Simulation summary

Formula; Symmetry; Theory; Result
Lu2CdO4; Pnma; DFT-r2SCAN; ΔHf -3.01 eV per atom
SrAuIn2Ge; I4mm; DFT-r2SCAN; "Tc with μ* = 0.10 0.00 K; Tc with μ* = 0.16 0.00 K"
LiTlMn2Cl6; C2/c; r2SCAN+U+rVV10; "NN Li–Cl separation 2.32 Å; NN Mn–Cl separation 2.34 Å; NN Tl–Cl separation 3.11 Å"
RhIn5; I4/mcm; DFT-r2SCAN; "400–700 nm absorption cross section per volume of a sphere in water in the small-particle limit 11 μm²/μm³; 700–1350 nm absorption cross section per volume of a sphere in water in the small-particle limit 3.8 μm²/μm³"